Calculated properties

scheelite strontium tungstate (SrWO4) (space group No. 88) / PBEsol / average linear thermal expansion coefficient at 300 K 11.82 10⁻⁶/K / average Grüneisen parameter at 300 K 1.143 / heat capacity at 300 K under constant pressure 116.64 J/(mol K) / S_298.15 141.72 J/(mol K); vs measured: linear thermal expansion coefficient 27.3 10⁻⁶/K (scheelite, single crystal, along c), heat capacity 31.413 cal/(mol K) (298 K), standard entropy 134 J/(mol K) (298 K)
La2Cu3Al (space group No. 194) / r2SCAN / E_hull 16 meV per atom / cohesive energy E_c 4.13 eV atom⁻¹ / density of states at the Fermi energy 0.41 per eV per atom / bare Sommerfeld coefficient 5.76 mJ/(mol K²) / crystallographic density D_x 7.07 g/cm^3
CdCON2H4Cl2 (space group No. 2) / r²SCAN+rVV10 / vibrational entropy S_vib at T = 50 K 30 J/(mol K) / vibrational entropy S_vib at T = 100 K 78 J/(mol K) / vibrational entropy S_vib at T = 200 K 154 J/(mol K) / vibrational entropy S_vib at T = 298 K 211 J/(mol K) / vibrational entropy S_vib at T = 600 K 336 J/(mol K) / vibrational entropy S_vib at T = 1000 K 444 J/(mol K)
Rb2CoF6 (space group No. 225) / r²SCAN+U / vibrational entropy S_vib at T = 50 K 38.7 J/(mol K) / vibrational entropy S_vib at T = 100 K 99.0 J/(mol K) / vibrational entropy S_vib at T = 200 K 192.6 J/(mol K) / vibrational entropy S_vib at T = 298 K 263.7 J/(mol K) / vibrational entropy S_vib at T = 600 K 405.9 J/(mol K) / vibrational entropy S_vib at T = 1000 K 516.6 J/(mol K)